Simulation summary

Within AMSET without the carriers' screening of phonons (r²SCAN's bands fitted to HSE06's, with spin-orbit coupling), ordered ZnSiAs$_{0.5}$P$_{1.5}$ (C2, monoclinic) is found to have a hole mobility at 600 K (AMSET) of 104 cm²/(V s), a thermoelectric power from AMSET for 10¹⁹ holes/cm³ at 600 K of 392 μV/K, an AMSET hole mobility along the second-best axis at 600 K of 95 cm²/(V s), a hole POP scattering rate at 600 K (undoped crystal) of 30.6 per ps, a Fröhlich scattering fraction for holes in the impurity-free crystal at 600 K of 90 % and a hole conductivity σ$_{p}$ from AMSET (10¹⁹ holes/cm³, 600 K) of 91 S/cm. Within AMSET without the carriers' screening of phonons (r²SCAN's bands fitted to HSE06's, with spin-orbit coupling), ThNiSn (F$\bar{4}$3m, cubic) is found to have a hole mobility at 600 K (AMSET) of 366 cm²/(V s), a maximum p-type power factor at 600 K from AMSET of 95.2 μW/(cm K²), a thermoelectric power from AMSET for 10¹⁹ holes/cm³ at 600 K of 170 μV/K, a maximum p-type thermoelectric figure of merit at 600 K (assumed κ$_{L}$) of 1.00, an AMSET hole mobility along the second-best axis at 600 K of 366 cm²/(V s) and a hole POP scattering rate at 600 K (undoped crystal) of 14.7 per ps.